Calculated properties

formula  space group  functional  remark  result
Mo3Ru2V6Zn  #71  MACE-MPA-0 (machine-learned potential)  -  unit cell volume (Z = 2) 337.2 Å³; volume per atom 14.05 Å³
C10H15N3O8  #1  HSE06+D3  -  volume of the conventional unit cell (Z = 1) 306.9 Å³
AlCo7  #225  EAM (force field)  -  conventional cell volume (Z = 4) 375.2 Å³; volume per atom 11.73 Å³
Fe2IrPt  P4/mmm  DFT-r2SCAN  -  volume of the conventional unit cell 54.44 Å³; number of formula units Z 1
Ce4Rh4Si3  #15  DFT-r2SCAN  -  conventional cell volume 871.6 Å³; number of atoms in the cell 44; volume per atom 19.81 Å³
N4NbTa2V  #99  DFT-r2SCAN  not the ground state; doubtful  volume of the conventional unit cell 82.00 Å³; number of atoms in the cell 8; volume per atom 10.25 Å³
InO6Sc3  #146  DFT-r2SCAN  -  cell volume V (hexagonal axes) 358.5 Å³; number of formula units Z 3
Au2Ga  #62  DFT-HSE06  -  unit cell volume 206.2 Å³; number of formula units Z 4; volume per atom 17.18 Å³
GeSiTi  #14  DFT-PBEsol  -  volume of the conventional unit cell 176.1 Å³; number of atoms in the cell 12
Hg7MgSSe7  #156  PET-OMAD-S (machine-learned potential)  -  unit cell volume (16 atoms) 448.6 Å³
CuIr  #123  DFT (LDA)  -  volume of the conventional unit cell (Z = 1) 25.16 Å³
rock-salt LiCl  Fm-3m  PBE+D3  -  conventional cell volume 132.2 Å³; number of formula units Z 4
AlGaLa2Zn2  #8  DFT-PBEsol  -  cell volume V 262.1 Å³; number of atoms in the cell 12; volume per atom 21.85 Å³
BCl15Pa6  #229  r2SCAN+rVV10  -  conventional cell volume 1231 Å³; number of formula units Z 2; volume per atom 27.97 Å³
Mn2NbO6Y  #14  PBE+U  -  volume of the unit cell 249.6 Å³; number of atoms in the cell 20; volume per atom 12.48 Å³
CoNi3Pd2  P3m1  DFT-PBEsol  -  volume of the unit cell (Z = 1) 71.89 Å³; volume per atom 11.98 Å³